At the r2SCAN level, Sn3Au8Ba3 (space group C2/m, #12) shows an average Bader charge of Ba of 1.36 e, an average Bader charge of Au of -0.68 e and an average Bader charge of Sn of 0.45 e.
At the r2SCAN level, Au3Pd2Sc3 (space group P-62m, #189) shows a density of states at the Fermi level with spin-orbit coupling of 0.68 per eV per atom.
At the r2SCAN level, SrCsSb (space group P4/nmm, #129) shows an atomic volume of 48.4 Å^3/atom.
At the PBEsol level, ZnCd3Sc2Mg2 (space group P-4m2, #115) shows a wavenumber of the lowest-lying optical phonon at the Brillouin zone centre (negative if imaginary) of 51.46 cm⁻¹, a phonon contribution to the basal-plane electrical resistivity at room temperature of 12.70 μΩ cm, a phonon-limited resistivity along the c axis at room temperature of 11.57 μΩ cm, an e-ph coupling constant of 0.229 and an electron mean free path at room temperature of 12.53 nm.
According to r2SCAN, Ga3PtNb12 (space group Pmmm, #47) has a free-carrier plasma frequency of 2.87 eV, an RMS Fermi velocity of 2.12 ×10⁵ m/s, a ρλ of 14.1 ×10⁻¹⁶ Ω m², a lowest plasma frequency ωp of 2.38 eV, a max. plasma freq. of 3.29 eV and a ρ0λ along the best axis of 11.2 ×10⁻¹⁶ Ω m².
At the GAM level, C6H6INO (space group P2_1, #4) (external pressure of 0.5 GPa) shows a harmonic mean of the directional hole effective masses of 1.637 m0.
At the r2SCAN level, CdMgSi2P4 (space group I-4, #82) shows a mean Mg on-site force constant of 103 N/m, a mean Cd on-site force constant of 95 N/m, a mean Si on-site force constant of 239 N/m and a mean P on-site force constant of 191 N/m.
According to r2SCAN, HgAs2O6 (space group P-31m, #162) has a ∂Eg/∂p of 30.2 meV/GPa, a theoretical hydrostatic deformation potential of the gap (dE_g/dlnV) of -4.07 eV, a theoretical rate of change of the minimum vertical gap with the natural logarithm of volume of -7.84 eV and a B of 135 GPa.
According to r²SCAN+D3(BJ), C14N2H6SeO (space group P1, #1) (remark: doubtful) has an effective mass of electrons of 0.48 m0.
At the r2SCAN level, Al2BiSbO8 (space group Cmmm, #65) (300 K) shows a size of cubic forces relative to harmonic forces in per cent for classical thermal motion of 12, a Γ_4ph as a percentage of Γ_total for heat-carrying phonons of 3 and a Wigner coherence term as a percentage of total κL of 1.
According to r²SCAN+DMFT at 600 K with a fixed double counting, Nb7TaTi2Te16 (space group P-6m2, #187) (double counting: fixed, bands: r2scan, kelvin: 600) has a magnetic-ion contribution to the states at the poorer edge of the DMFT gap (0 if there is no gap or a wide band sets it) of 0.00 %.
According to r²SCAN with hybrid band edges, amorphous ErScO3 on GaN (remark: a learned potential made the glass; 4f levels left out) has a hole injection barrier of 1.152 eV.